ZnGaAlTe₂Se₂ (P1, no. 1) / r²SCAN+rVV10 shifted to the HSE06 gap / index of refraction at 23° to the a-axis for a wavelength of 589 nm 2.92 / 589 nm refractive index along an indicatrix axis inclined at 43° to b 2.94 / index of refraction at 589 nm for light polarized 34° from the c-axis 3.02
Ca₂Cu₃In₅ (Cmc2₁, no. 36) / r²SCAN / free-carrier plasma frequency 3.92 eV / Fermi-surface rms average of vF 5.76 ×10⁵ m/s / ρ0λ product 19.9 ×10⁻¹⁶ Ω m² / ωp,min 2.58 eV / maximum Drude plasma frequency 4.88 eV / ρλ product along the best axis 13.8 ×10⁻¹⁶ Ω m²
ordered AlAs₀.₅P₀.₅ (P4̄m2, no. 115), native P interstitial / r²SCAN with HSE06 band edges / unpaired-spin count for q = +1 0.00 / unpaired-spin count for q = 0 1 / unpaired-spin count for q = -1 0.00
Pa6BCl15 (Im-3m) / r²SCAN+rVV10 / mean Bader charge on protactinium atoms 2.03 e / mean Bader charge on boron atoms -2.06 e / mean Bader charge on chlorine atoms -0.67 e
film of Ta₃Ag on amorphous Al₂O₃ / r²SCAN (remark: a learned potential made the glass; this method failed a lab check: effective work function on HfO₂) / eWF 3.871 eV
BiScUO6 (P-31c) / r²SCAN / VB1–VB2 splitting 0.67 eV
B3 MgS, substitutional Al on the Mg site, at the defect's most favorable μ limit / r²SCAN with HSE06 band edges (remark: further charges may be stable) / formation energy at the VBM for charge state +1 -2.78 eV / formation energy at the VBM for charge state -1 5.86 eV
HfCo₆Si₄ (P6̄m2, no. 187) / r²SCAN / rigidity modulus 119 GPa / modulus of elasticity 301 GPa / Poisson ratio 0.27 / mass density 8.36 g/cm³ / K 217 GPa / universal anisotropy index (5G_V/GR + KV/KR − 6) 0.08
Ni₆RuZn (I4₁/amd, no. 141), (102) facet / r²SCAN / surface energy 2.0 J/m2
Ti5Ni7 (P-3m1), Cu substituting for Ni (12-fold site), 1 in 21 / r²SCAN / D(E) averaged from about 0.4 eV below to about 0.4 eV above EF 1.164 states/eV per atom
Cu3GeSe3S (Cm) / r²SCAN / absolute value of eQV_zz/h at the sulfur nucleus 20.1 MHz / highest NQR transition frequency for S 10.0 MHz
ZrMn₆GaSn₅ (P6̄m2, no. 187) / r²SCAN+DMFT at 600 K with a fixed double counting / magnetic-ion contribution to the states at the poorer edge of the DMFT gap (0 if there is no gap or a wide band sets it) 0.00 %
V₄Pd (Fmmm, no. 69) / r²SCAN / ΔEf -0.1 eV atom⁻¹
PbNi(SeO₄)₂ (R3̄, no. 148) / r²SCAN+U / magnetisation μ0M 0.15 T
Ag₂CrO₄ (Fd3̄m, no. 227) / r²SCAN / isochoric specific heat capacity (298 K) 0.420 kJ/(kg K)
NbNiPt₁₄ (P4/mmm, no. 123) / r²SCAN / shortest Ni–Pt distance 2.73 Å / Pt–Pt nearest-neighbor distance 2.73 Å / shortest Nb–Pt distance 2.74 Å
Na₄Cd₂Si₃O₁₀ (C2/c, no. 15) / HSE / electronic part of the relative permittivity (εel) 2.61 / n 1.62 / birefringence Δn 0.022 / sub-bandgap reflectance 0.055 / electronic polarizability 20.9 Å³ per formula unit
rhombohedral NaAsF6 (R-3), electrons / r²SCAN with spin–orbit coupling / thermopower S with 1e+18 carriers/cm³ at 900 K -632 μV K⁻¹ / thermopower S with 1e+19 carriers/cm³ at 900 K -434 μV K⁻¹ / thermopower S with 1e+20 carriers/cm³ at 900 K -242 μV K⁻¹ / thermopower S with 1e+21 carriers/cm³ at 900 K -85 μV K⁻¹
Sr₂Zn(OH)₆ (P2₁/c, no. 14), hole-type charge carriers / HSE06 with spin–orbit coupling / thermopower S with 1e+18 carriers/cm³ at 600 K 759 μV K⁻¹ / thermopower S with 1e+19 carriers/cm³ at 600 K 560 μV K⁻¹ / thermopower S with 1e+20 carriers/cm³ at 600 K 362 μV K⁻¹ / thermopower S with 1e+21 carriers/cm³ at 600 K 165 μV K⁻¹
LuScS2BrCl (Pmm2) / vdW-DF / minimum optical phonon frequency ω_min at the Γ point (imaginary modes negative) 58.91 cm^-1
MgLaCo2Sb2 (P-3m1) / GGA-PBEsol / elastic tensor component C33 132.9 GPa / elastic tensor component C44 64.87 GPa / Voigt-Reuss-Hill Poisson ratio ν_VRH 0.266 / isotropic aggregate VP 4.773 km s⁻¹ / S-wave velocity of the polycrystalline material 2.694 km s⁻¹ / ΘD (elastic) 332.0 K
Li₂HgPuCl₈ (P2/m, no. 10) / r²SCAN+rVV10 / Pu spin moment magnitude (with SOC) 3.65 Bohr magnetons / net spin moment μS from a spin-orbit calculation 3.84 μB per formula unit
Bi3AmS6 (P21/m) / r²SCAN+rVV10 / free-carrier plasma frequency 0.33 eV / Fermi-surface rms average of vF 0.62 ×10⁵ m/s / ρ0λ product 327 ×10⁻¹⁶ Ω m² / ωp,min 0.19 eV / maximum Drude plasma frequency 0.45 eV / ρλ product along the best axis 198 ×10⁻¹⁶ Ω m²
Ge₃S₅Se (Cm, no. 8), +3% (001) biaxial strain, out-of-plane dimension fixed / rVV10 / minimum optical phonon frequency ω_min at the Γ point (imaginary modes negative) 62.48 cm^-1